Computed values

## TaVMo6 (P4/mmm)
r2SCAN results
energy above hull: 23 meV/atom
cohesive energy: 5.90 eV/atom
states at Fermi level: 0.48 per eV per atom
unenhanced Sommerfeld coefficient: 9.04 mJ/(mol K²)
density: 10.76 g/cm³
formation energy with spin-orbit coupling: -0.104 eV/atom

## As16 Cd13 Mg4 Sr7 (P-3m1), element: Cd
a learned potential, harmonic, at constant volume, without any electrons' part, on a structure that the potential relaxed and DFT didn't results
harmonic heat capacity at 298 K by a learned potential: 956 J/(mol K)

## tetragonal bilayer strontium ruthenate (Sr3Ru2O7), -2% (110) biaxial strain
PBEsol+DMFT results
electronic heat capacity coefficient γ: 67.97 mJ/(mol K²)
lab value: unstrained Sr3Ru2O7 (Ccce): Sommerfeld coefficient 220 mJ/(mol K²) (zero field, specific heat)

## BaCaZnSb2 (Cmc21)
r²SCAN+rVV10 results
vibrational entropy (50 K): 33.5 J/(mol K)
vibrational entropy (100 K): 89.0 J/(mol K)
vibrational entropy (200 K): 164.5 J/(mol K)
vibrational entropy (298 K): 212.0 J/(mol K)
vibrational entropy (600 K): 298.0 J/(mol K)
vibrational entropy (1000 K): 361.0 J/(mol K)

## Cl5 K1 Sn2 (I4/mcm)
r²SCAN+rVV10 results
vibrational entropy (50 K): 63.2 J/(mol K)
vibrational entropy (100 K): 150.4 J/(mol K)
vibrational entropy (200 K): 269.6 J/(mol K)
vibrational entropy (298 K): 344.8 J/(mol K)
vibrational entropy (600 K): 482.4 J/(mol K)
vibrational entropy (1000 K): 583.2 J/(mol K)

## NiCu3 (Pm-3m)
r2SCAN results
vibrational entropy (50 K): 6.8 J/(mol K)
vibrational entropy (100 K): 33.2 J/(mol K)
vibrational entropy (200 K): 84.0 J/(mol K)
vibrational entropy (298 K): 120.0 J/(mol K)
vibrational entropy (600 K): 186.8 J/(mol K)
vibrational entropy (1000 K): 237.2 J/(mol K)

## Ge2 S1 Se1 (P21/m)
r²SCAN+rVV10 results
vibrational entropy (50 K): 20.0 J/(mol K)
vibrational entropy (100 K): 54.4 J/(mol K)
vibrational entropy (200 K): 108.8 J/(mol K)
vibrational entropy (298 K): 145.2 J/(mol K)
vibrational entropy (600 K): 212.8 J/(mol K)
vibrational entropy (1000 K): 263.2 J/(mol K)

## Ag15 Al4 In1 (P4/mmm)
r2SCAN results
energy above hull: 40 meV/atom
cohesive energy: 3.01 eV/atom
states at Fermi level: 0.28 per eV per atom
unenhanced Sommerfeld coefficient: 13.2 mJ/(mol K²)
density: 9.00 g/cm³

## Co2 Ge1 La1 P1 (I4mm)
r2SCAN results
energy above hull: 0.0 meV/atom
cohesive energy: 4.90 eV/atom
states at Fermi level: 0.51 per eV per atom
unenhanced Sommerfeld coefficient: 6.05 mJ/(mol K²)
density: 7.33 g/cm³

## Ag4 Au3 In2 (C2/m)
r2SCAN results
energy above hull: 27 meV/atom
cohesive energy: 3.08 eV/atom
states at Fermi level: 0.26 per eV per atom
unenhanced Sommerfeld coefficient: 5.58 mJ/(mol K²)
density: 12.66 g/cm³
formation energy with spin-orbit coupling: -0.126 eV/atom

## Cr2 S4 V1 (Pbam)
r2SCAN results
energy above hull: 70 meV/atom
cohesive energy: 4.44 eV/atom
states at Fermi level: 0.38 per eV per atom
unenhanced Sommerfeld coefficient: 6.30 mJ/(mol K²)
density: 3.98 g/cm³

## ilmenite CdSnO3 (R-3)
r2SCAN results
isochoric heat capacity (50 K): 19.0 J/(mol K)
isochoric heat capacity (100 K): 44.0 J/(mol K)
isochoric heat capacity (200 K): 79.5 J/(mol K)
isochoric heat capacity (298 K): 98.5 J/(mol K)
isochoric heat capacity (600 K): 117.0 J/(mol K)
isochoric heat capacity (1000 K): 122.0 J/(mol K)

## Cr2 Cs1 O8 Zr1 (P-3m1)
r²SCAN+U results
energy above hull: 62 meV/atom
states at Fermi level: 0.28 per eV per atom
unenhanced Sommerfeld coefficient: 7.9 mJ/(mol K²)
density: 3.36 g/cm³

## O6 Pd1 V2 (C2/c)
r2SCAN results
vibrational entropy (50 K): 17.1 J/(mol K)
vibrational entropy (100 K): 52.2 J/(mol K)
vibrational entropy (200 K): 123.3 J/(mol K)
vibrational entropy (298 K): 182.7 J/(mol K)
vibrational entropy (600 K): 311.4 J/(mol K)
vibrational entropy (1000 K): 419.4 J/(mol K)

## La21Mn8Sn7C12 (Fm-3m)
r2SCAN results
energy above hull: 0.0 meV/atom
cohesive energy: 5.17 eV/atom
states at Fermi level: 0.70 per eV per atom
unenhanced Sommerfeld coefficient: 78.7 mJ/(mol K²)
density: 6.24 g/cm³
formation energy with spin-orbit coupling: -0.537 eV/atom

## Nb5SnB2 (I4/mcm)
r2SCAN results
energy above hull: 57 meV/atom
cohesive energy: 6.46 eV/atom
states at Fermi level: 0.41 per eV per atom
unenhanced Sommerfeld coefficient: 7.76 mJ/(mol K²)
density: 8.15 g/cm³
formation energy with spin-orbit coupling: -0.483 eV/atom

## B3PAsSb (P3m1)
PBEsol results
heat capacity at constant pressure at 300 K: 103.02 J/(mol K)
entropy at 298.15 K: 94.92 J/(mol K)
long-wavelength refractive index (mean over directions): 3.218

## Ti6VRu5 (Immm)
r2SCAN results
energy above hull: 0.0 meV/atom
cohesive energy: 6.07 eV/atom
states at Fermi level: 0.40 per eV per atom
unenhanced Sommerfeld coefficient: 11.3 mJ/(mol K²)
density: 7.99 g/cm³

## Y2Rh2Zn (C2/c)
r2SCAN results
energy above hull: 31 meV/atom
cohesive energy: 4.90 eV/atom
states at Fermi level: 0.51 per eV per atom
unenhanced Sommerfeld coefficient: 6.05 mJ/(mol K²)
density: 7.50 g/cm³

## N2 Se1 Zr2 (P63/mmc)
r2SCAN results
isochoric heat capacity (50 K): 15.5 J/(mol K)
isochoric heat capacity (100 K): 46.5 J/(mol K)
isochoric heat capacity (200 K): 81.5 J/(mol K)
isochoric heat capacity (298 K): 99.5 J/(mol K)
isochoric heat capacity (600 K): 117.0 J/(mol K)
isochoric heat capacity (1000 K): 122.0 J/(mol K)

## Ge1 Si3 (P-4m2)
r2SCAN results
isochoric heat capacity (50 K): 12.8 J/(mol K)
isochoric heat capacity (100 K): 35.2 J/(mol K)
isochoric heat capacity (200 K): 67.2 J/(mol K)
isochoric heat capacity (298 K): 82.0 J/(mol K)
isochoric heat capacity (600 K): 94.8 J/(mol K)
isochoric heat capacity (1000 K): 98.0 J/(mol K)

## Ni4 Sb3 Se5 (R3)
r2SCAN results
energy above hull: 42 meV/atom
cohesive energy: 3.52 eV/atom
states at Fermi level: 0.51 per eV per atom
unenhanced Sommerfeld coefficient: 14.4 mJ/(mol K²)
density: 7.47 g/cm³
formation energy with spin-orbit coupling: -0.278 eV/atom

## Al2 C1 Fe4 (I41/amd)
r2SCAN results
energy above hull: 123 meV/atom
cohesive energy: 4.85 eV/atom
states at Fermi level: 0.29 per eV per atom
unenhanced Sommerfeld coefficient: 4.83 mJ/(mol K²)
density: 6.06 g/cm³

## Rh1 S8 Sn4 (R-3m)
r2SCAN results
energy above hull: 56 meV/atom
cohesive energy: 3.71 eV/atom
states at Fermi level: 0.25 per eV per atom
unenhanced Sommerfeld coefficient: 7.5 mJ/(mol K²)
density: 4.79 g/cm³
formation energy with spin-orbit coupling: -0.466 eV/atom

## Ba4 I1 Pt2 (R-3m)
r²SCAN+rVV10 results
energy above hull: 0.0 meV/atom
cohesive energy: 4.27 eV/atom
states at Fermi level: 0.45 per eV per atom
unenhanced Sommerfeld coefficient: 7.42 mJ/(mol K²)
density: 6.23 g/cm³
formation energy with spin-orbit coupling: -0.998 eV/atom

## Ag3 Pt4 Rh1 (P3m1)
PBEsol+DMFT results
electronic heat capacity coefficient γ: 29.520 mJ/(mol K²)

## Gd3CuO6 (P-1)
r²SCAN+U, quasi-harmonic to first order, at constant pressure, with the electrons' part, if any results
heat capacity at constant pressure at 300 K by r2SCAN+U: 204 J/(mol K)

## Hf3TiSe5Te3 (P3m1)
PBEsol+DMFT results
electronic heat capacity coefficient γ: 5.17 mJ/(mol K²)

## Fe4 V3 (R-3)
r2SCAN results
energy above hull: 45 meV/atom
cohesive energy: 4.74 eV/atom
states at Fermi level: 0.64 per eV per atom
unenhanced Sommerfeld coefficient: 10.57 mJ/(mol K²)
density: 7.14 g/cm³

## Al3 Ir1 Ru2 Sc3 (P-62m)
r2SCAN results
energy above hull: 94 meV/atom
cohesive energy: 5.47 eV/atom
states at Fermi level: 0.72 per eV per atom
unenhanced Sommerfeld coefficient: 15.21 mJ/(mol K²)
density: 6.65 g/cm³
formation energy with spin-orbit coupling: -0.734 eV/atom

## Heusler Ni2MnAl
r2SCAN results
vibrational entropy (50 K): 4.8 J/(mol K)
vibrational entropy (100 K): 25.2 J/(mol K)
vibrational entropy (200 K): 70.4 J/(mol K)
vibrational entropy (298 K): 104.4 J/(mol K)
vibrational entropy (600 K): 170.4 J/(mol K)
vibrational entropy (1000 K): 220.4 J/(mol K)

## Cu1 Hf1 In1 Ni1 (F-43m)
r2SCAN results
lowest optical phonon at the zone centre (negative if imaginary): 132.6 cm⁻¹
mean linear thermal expansion coefficient at 300 K: 11.72 10⁻⁶/K
mean Grüneisen parameter at 300 K: 2.033
heat capacity at constant pressure at 300 K: 99.20 J/(mol K)
entropy at 298.15 K: 151.92 J/(mol K)